Simulation summary

r2SCAN+SOC gives AlFeTi (#62) a theoretical limit of the magnetic energy product (BH)_max of 13 kJ/m³ and a spin magnetisation of 0.26 T.